Computed values

According to r²SCAN+U+rVV10, C4H6Mn2O6 (space group No. 14) has a first moment of the normalized manganese partial phonon density of states of 184 cm^-1, a first moment of the normalized hydrogen partial phonon density of states of 1636 cm^-1, a first moment of the normalized carbon partial phonon density of states of 895 cm^-1 and a first moment of the normalized oxygen partial phonon density of states of 461 cm^-1.
At the r²SCAN+U level, Sr3Co2RuO9 (space group P1) shows a density of states at the Fermi energy of 0.39 per eV per atom.
At the r²SCAN level, HfTiZnN (space group Cmcm) shows a calculated band gap in the presence of spin-orbit coupling of 0.00 eV.
According to r²SCAN, cubic antiperovskite Ca3PN has a number of electrons in occupied 3p states per P atom of 4.9, a mean energy of the filled phosphorus 3p states measured from the valence band edge of -1.72 eV, a number of electrons in occupied 2p states per N atom of 5.0 and a mean energy of the filled nitrogen 2p states measured from the valence band edge of -1.58 eV.
At the r²SCAN level, PtS2 (space group Fd-3m) shows an average Bader charge of Pt of 0.54 e and an average Bader charge of S of -0.27 e.
According to r²SCAN+rVV10, LiBaLaTe3 (space group No. 63) has an average Bader volume per Li atom of 3.9 Å³, an average Bader volume per Ba atom of 29.6 Å³, an average Bader volume per La atom of 23.4 Å³ and an average Bader volume per Te atom of 49.9 Å³.
According to r²SCAN, Pd6Al2P (space group P-62m) has a CIELAB lightness L* of 82, an a* coordinate in CIELAB color space of -7, a CIELAB yellow-blue coordinate b* of 6 and a C*ab of 9.
According to r²SCAN, the (010) surface of Ca2FeN2 (space group C2/m) has a specific surface energy of 1.00 J/m2.
According to r²SCAN, Co2ZrSi (space group No. 63) has a Vzz at the Co nucleus of 5.23 ×10²¹ V/m², an electric field gradient asymmetry η at the cobalt nucleus of 0.33, a Co quadrupolar coupling constant CQ (absolute value) of 53.1 MHz, a highest nuclear quadrupole resonance frequency of cobalt of 11.2 MHz, a Vzz at the Zr nucleus of -2.97 ×10²¹ V/m² and an electric field gradient asymmetry η at the zirconium nucleus of 0.72.
According to r²SCAN+U, CsFePuCl6 (space group No. 5) has an average Bader charge of Cs of 0.91 e, an average Bader charge of Fe of 1.38 e, an average Bader charge of Pu of 2.07 e and an average Bader charge of Cl of -0.73 e.
According to r²SCAN, Ni4Cu2Zn (space group No. 12) has a bare plasma frequency ωpl of 4.92 eV, a √⟨v_F²⟩ of 3.91 ×10⁵ m/s, a λ × ρ0 of 10.5 ×10⁻¹⁶ Ω m², a smallest intraband plasma frequency of 4.43 eV, a maximum plasma frequency of 5.34 eV and a resistivity scaling figure of merit ρλ for the best axis of 8.83 ×10⁻¹⁶ Ω m².
According to r²SCAN, Cr3Fe5 (space group Cmmm) (+2% biaxial strain in the (001) plane, other dimensions held) (remark: doubtful) has a magnetic moment per atom of 0.33 μB/atom.
At the r²SCAN level, the LaFe2Al8 (010) surface (space group No. 55) (Al termination above LaAl, Al, Al, Al, Fe, Fe, Al and 3 Al) shows a work function of 3.81 eV.
At the r²SCAN level, VRhPt (space group No. 63) shows a K0 of 268 GPa.
At the r²SCAN level, CsK2Bi (space group No. 225) shows a r²SCAN energy gap without spin-orbit interaction of 1.10 eV.
According to LDA, 1T-tantalum ditelluride (space group No. 164) (remark: doubtful: it includes the strain energy of another functional's geometry) has a relative energy vs. the P63/mmc polymorph of 14.00 meV per atom.
According to r²SCAN+U, Fe2F5·2H2O (space group C2/c) has a Vzz at the O nucleus of -16.1 ×10²¹ V/m², an electric field gradient asymmetry η at the oxygen nucleus of 0.60, an O quadrupolar coupling constant CQ (absolute value) of 9.95 MHz and a highest nuclear quadrupole resonance frequency of oxygen of 2.81 MHz.
At the r²SCAN+rVV10 level, the SrSn(010)/K2O(111) interface shows a minimum interfacial distance of 2.37 angstrom and an interface dipole potential step ΔV of 2.24 eV.
At the r²SCAN with HSE06 band edges level, Sb on Ge's site in Ba2GeO4 (space group P21/c) shows a transition level ε(+1/−1) measured from the VBM of 3.39 eV, a transition level ε(+1/−1) measured down from the CBM of 2.44 eV, a transition level ε(−1/−2) measured from the VBM of 5.20 eV, a transition level ε(−1/−2) measured down from the CBM of 0.63 eV and a transition level ε(−2/−3) measured from the VBM of 5.59 eV.
According to r²SCAN, Sc6AgIn5 (space group No. 10) has a N_3d(EF) of Sc in states/(eV·Sc atom) of 0.99, a N_4d(EF) of Ag in states/(eV·Ag atom) of 0.084, a N_5s(EF) of In in states/(eV·In atom) of 0.020 and a N_5p(EF) of In in states/(eV·In atom) of 0.18.
According to HSE06 + spin-orbit coupling, holes in Ni3Ga7 (space group Im-3m) has a Seebeck coefficient at 900 K and a carrier concentration of 1e+18 cm⁻³ of -4 uV/K, a Seebeck coefficient at 900 K and a carrier concentration of 1e+19 cm⁻³ of -4 uV/K, a Seebeck coefficient at 900 K and a carrier concentration of 1e+20 cm⁻³ of -4 uV/K and a Seebeck coefficient at 900 K and a carrier concentration of 1e+21 cm⁻³ of -6 uV/K.
At the r²SCAN with HSE06 band edges level, the Si(110)–Zr5Si3 interface shows an electron Schottky barrier of 0.306 eV and a hole Schottky barrier of 0.813 eV.
At the r²SCAN level, orthorhombic perovskite TbRhO3 shows an effective mass of electrons along the crystallographic a axis of 1.8 m_0 and an electron effective mass along c of 2.0 m_0.
According to r²SCAN+rVV10, CuAuO(SeO3) (space group P-1) has a calculated E_gap of 0.86 eV.
At the r²SCAN level, Ba2Cr2OSe2F2 (space group No. 139) shows a reflectivity for light of wavelength 450 nm of 19 %, a reflectivity for light of wavelength 550 nm of 23 %, a reflectivity for light of wavelength 633 nm of 22 % and a reflectivity for light of wavelength 650 nm of 21 %.
At the MACE-MPA-0 (machine-learned potential) level, YCu6Sb (space group No. 123) (remark: without LO-TO splitting) shows a highest Γ-point phonon frequency of 191 cm^-1.
According to r²SCAN, Pd2ZrTe4 (space group Cmcm) has a formation energy from the elements of -0.56 eV/atom.
At the r²SCAN level, Ti2VAl3 (space group Cmmm) shows a mean-field ordering temperature of 788 K and a Curie-Weiss temperature θCW of -343 K.
According to PBEsol, Ru3Ag2NiAl2 (space group P4/mmm) has a volume of 13.8 Å^3/atom.
At the r²SCAN level, tantalum diphosphide (space group No. 12) shows a calculated E_gap of 0.00 eV.
According to r²SCAN, the Sc2CoAl8 (001) surface (space group No. 123) (ScAl termination above 2 Al and Co and, on the other side, 2 Al termination above ScAl, 2 Al and Co) has a surface energy averaged over both terminations of 1.43 J/m2 and a directionally averaged mean tensile surface stress f of 1.8 N/m.
According to r²SCAN, BaPt2In (space group No. 166) has a C_abs/V of a small sphere in water (400–700 nm) of 23 μm²/μm³ and a C_abs/V of a small sphere in water (700–1350 nm) of 5.9 μm²/μm³.